Calculated properties

LaLiSTe in R-3m, -0.75% biaxial strain in the (10-10) plane; r²SCAN; lowest Γ-point phonon frequency excluding acoustic modes (imaginary reported as negative): 53.07 cm^-1
orthorhombic Sb2 Si2 Tm5 in Cmce, orthorhombic; r²SCAN; thulium 5d density of states at the Fermi energy per eV per thulium atom: 0.90; silicon 3p density of states at the Fermi energy per eV per silicon atom: 0.091; antimony 5s density of states at the Fermi energy per eV per antimony atom: 0.009; antimony 5p density of states at the Fermi energy per eV per antimony atom: 0.064
WRh3Zn2 in P4/mmm; r²SCAN; second-order elastic constant C11: 382 GPa; second-order elastic constant C12: 131 GPa; second-order elastic constant C13: 191 GPa; second-order elastic constant C33: 265 GPa; second-order elastic constant C44: 142 GPa; second-order elastic constant C66: 96.9 GPa
monoclinic ordered Sn0.5Ge0.5S0.5Te0.5 in Pm, monoclinic; r²SCAN+rVV10; formation enthalpy: -0.26 eV/atom
orthorhombic gallium orthoarsenate (GaAsO4) in Imma, orthorhombic; HSE06; calculated direct gap Eg^dir: 3.70 eV
InGaZnO4 in P2/m, Al on Zn's site next to N on O's site, an ordered alloy; PBE0; metastable E(+2/+1) - E_VBM: 0.90 eV
tetragonal Al1 In1 Mg1 S4 in I-4, tetragonal, 600 K; r²SCAN; κL along a: 3.3 W/m-K; b-axis lattice thermal conductivity: 3.3 W/m-K; LTC along the c-axis: 4.2 W/m-K
molybdenite (molybdenum(IV) sulfide) in P63/mmc, hexagonal, nearest-neighbor W_{Mo}–O_{S} pair; HSE06; binding energy of the complex for O_{S}× + W_{Mo}× -> (O_{S}–W_{Mo})× (positive if bound): 0.07 eV
orthorhombic Ac1 Ag2 B1 S4 in I222, orthorhombic, -3.6% [100] uniaxial strain; HSE06 (remark: without LO-TO splitting); highest optical phonon frequency at Γ: 661 cm^-1
orthorhombic Cr2 Ir3 Pt3 in Fmmm, orthorhombic; PBEsol; calculated E_gap: 0.00 eV
NpCo2 in R3m; r²SCAN; imaginary part of the interband dielectric function at 0.5 eV: 95; imaginary part of the interband dielectric function at 0.75 eV: 71; imaginary part of the interband dielectric function at 1 eV: 56; imaginary part of the interband dielectric function at 1.25 eV: 48; imaginary part of the interband dielectric function at 1.5 eV: 38; imaginary part of the interband dielectric function at 2 eV: 31
Na2Sn(CO3)(SO4) in P21/m; r²SCAN; ΔE_hull: 88 meV per atom; energy of cohesion: 4.69 eV/atom; calculated density: 3.01 g/cm3; spin-orbit-corrected formation energy per atom: -1.696 eV/atom